Computed values

Crystal	Theory	Remark	Allen–Feldman (AF) thermal conductivity at T = 300 K [W/(m K)]	Heat diffusivity at 300 K [mm²/s]
amorphous 39.4In₂O₃-18.1Ga₂O₃-28.3SnO₂-14.2ZnO (mol%)	r²SCAN+rVV10	a learned potential made the glass; this method failed its lab check; its conductivities tend to be low	0.802	0.318
amorphous 70In₂O₃-30Ga₂O₃ (mol%)	r²SCAN+rVV10	a learned potential made the glass; this method failed its lab check; its conductivities tend to be low	0.773	0.311
amorphous 44.2TiO₂-39.5ZrO₂-16.3Ta₂O₅ (mol%)	r²SCAN+rVV10	a learned potential made the glass; this method failed its lab check; its conductivities tend to be low	0.893	0.365
amorphous Zn42Sn37In21 oxide	r²SCAN+rVV10	a learned potential made the glass; this method failed its lab check; its conductivities tend to be low	0.801	0.310
amorphous 68TiO₂-32ZrO₂ (mol%)	r²SCAN+rVV10	a learned potential made the glass; this method failed its lab check; its conductivities tend to be low	1.10	0.425
amorphous 62.3HfO₂-22.7Y₂O₃-7.1Al₂O₃-7.8TiO₂ (mol%)	r²SCAN+rVV10	a learned potential made the glass; this method failed its lab check; its conductivities tend to be low	0.844	0.340
a-Ge₃₈In₉Se₅₃	r²SCAN+rVV10	a learned potential made the glass; this method failed its lab check; its conductivities tend to be low	0.205	0.138
amorphous 60.1HfO₂-30.1SrO-3.6Al₂O₃-6.2ZrO₂ (mol%)	r²SCAN+rVV10	a learned potential made the glass; this method failed its lab check; its conductivities tend to be low	0.697	0.305
amorphous Ge31As25Sb13Te31	r²SCAN+rVV10	a learned potential made the glass; this method failed its lab check; its conductivities tend to be low	0.162	0.119
a-Ge₂₈Sb₁₄Te₃₄Se₂₄	r²SCAN+rVV10	a learned potential made the glass; this method failed its lab check; its conductivities tend to be low	0.152	0.120
amorphous Si37Sb20Te43	r²SCAN+rVV10	a learned potential made the glass; this method failed its lab check; its conductivities tend to be low	0.128	0.109
amorphous 31.6SiO₂-29.4SrO-13Al₂O₃-26ZrO₂ (mol%)	r²SCAN+rVV10	a learned potential made the glass; this method failed its lab check; its conductivities tend to be low	0.701	0.340
amorphous Zn74Mg15Ge11 oxide	r²SCAN+rVV10	a learned potential made the glass; this method failed its lab check; its conductivities tend to be low	0.751	0.282
amorphous As2Se3	r²SCAN+rVV10	a learned potential made the glass; this method failed its lab check; its conductivities tend to be low	0.149	0.111
a-C₃₈Si₃₇H₂₅ (1.793 g/cc)	r²SCAN+rVV10	a learned potential made the glass; this method failed its lab check; its conductivities tend to be low	0.652	0.438
a-Sb₄₉Te₃₂S₁₉	r²SCAN+rVV10	a learned potential made the glass; this method failed its lab check; its conductivities tend to be low	0.162	0.131
amorphous Zn50In39Sn11 oxide	r²SCAN+rVV10	a learned potential made the glass; this method failed its lab check; its conductivities tend to be low	0.767	0.297
amorphous Ti66W22Nb12 oxide	r²SCAN+rVV10	a learned potential made the glass; this method failed its lab check; its conductivities tend to be low	0.870	0.372
amorphous In14As5Se72Te9	r²SCAN+rVV10	a learned potential made the glass; this method failed its lab check; its conductivities tend to be low	0.156	0.116
amorphous 52ZnO-30SiO₂-18WO₃ (mol%)	r²SCAN+rVV10	a learned potential made the glass; this method failed its lab check; its conductivities tend to be low	0.574	0.263
amorphous 41.8Al₂O₃-58.2GeO₂ (mol%)	r²SCAN+rVV10	a learned potential made the glass; this method failed its lab check; its conductivities tend to be low	0.970	0.415
amorphous 31.5In₂O₃-26Ga₂O₃-42.5ZnO (mol%)	r²SCAN+rVV10	a learned potential made the glass; this method failed its lab check; its conductivities tend to be low	0.765	0.300